Computed values

PET-MAD-S 1.6 (machine-learned potential) run on GaSiSbN4 (space group R3, rhombohedral) finished: volume of the unit cell (hexagonal axes, Z = 3) = 357.9 Å³
r2SCAN+D3(BJ) run on HfSSe (space group Cm, monoclinic) finished: cell volume V (Z = 6) = 427.6 Å³
PBEsol run on Hg2SeTe (space group R3m) finished: unit-cell volume (hexagonal axes) = 379.7 Å³, number of formula units Z = 3
r2SCAN run on La2Sc2AlN5 (space group R3m, rhombohedral) finished: cell volume (hexagonal axes, 30 atoms) = 400.8 Å³, volume per atom = 13.36 Å³
BEEF-vdW run on TiNb2WSe8 (space group Pmm2, orthorhombic) finished: volume of the conventional unit cell (Z = 1) = 284.0 Å³
PET-OMAD-S (machine-learned potential) run on CaZn5O6 (space group C222, orthorhombic) finished: unit cell volume (24 atoms) = 300.5 Å³
PBEsol run on Hf3VWC5 (space group R3m, rhombohedral) finished: volume of the unit cell (hexagonal axes) = 331.6 Å³, number of formula units Z = 3
LDA run on ZrSiC2 (space group P3m1, trigonal) finished: cell volume V (8 atoms) = 102.6 Å³
r2SCAN run on K2Ag2GeS4 (space group Fddd, orthorhombic) finished: volume of the conventional unit cell (Z = 8) = 1798 Å³
OFR2 run on PdIn2 (space group R-3m, rhombohedral) finished: unit cell volume (hexagonal axes, Z = 3) = 183.8 Å³
LDA run on In2S3 (space group I41/amd, tetragonal) finished: cell volume (80 atoms) = 1844 Å³
HSE06 run on B2NP (space group Pmn21, orthorhombic) finished: unit cell volume (8 atoms) = 68.29 Å³
PET-OMat-S (machine-learned potential) run on In2GaAlN4 (space group Amm2) finished: unit cell volume = 215.4 Å³, number of formula units Z = 2
r2SCAN+D3(BJ)-ATM run on C4H12Cl6O4Ta2 (space group P-1, triclinic) finished: unit cell volume (28 atoms) = 377.0 Å³
r2SCAN run on LaTeO4F (space group C2/m, monoclinic) finished: unit cell volume (28 atoms) = 521.4 Å³
optB86b-vdW run on SbAlSe3 (space group R3m, rhombohedral) finished: unit cell volume (hexagonal axes, Z = 3) = 362.1 Å³, volume per atom = 24.14 Å³
r2SCAN run on Sc3Re2GeB2 (space group I4cm, tetragonal) finished: unit cell volume = 454.4 Å³, number of formula units Z = 4
PBEsol run on RuCoGaGe (space group F-43m) finished: conventional cell volume = 201.8 Å³, number of formula units Z = 4, volume per atom = 12.61 Å³
MACE-MPA-0 (machine-learned potential) run on LaTaO4 (space group Cmc21, orthorhombic) finished: volume of the unit cell (24 atoms) = 337.7 Å³
LDA run on MgWO4 (space group I41/a, tetragonal) finished: unit cell volume (Z = 4) = 248.8 Å³
PET-OMat-S (machine-learned potential) run on β-CoAl finished: unit cell volume = 23.18 Å³, number of formula units Z = 1
MACE-MPA-0 (machine-learned potential) run on MoTaAlC (space group P-6m2, hexagonal) finished: unit cell volume = 110.7 Å³, number of formula units Z = 2
r2SCAN run on Cs2Hg3Sn2S8 (space group P-1, triclinic) finished: unit cell volume = 457.5 Å³, number of atoms in the cell = 15
r2SCAN+rVV10 run on ZrIn31Sb32 (space group P-43m, cubic) finished: unit cell volume = 2224 Å³, number of formula units Z = 1, volume per atom = 34.75 Å³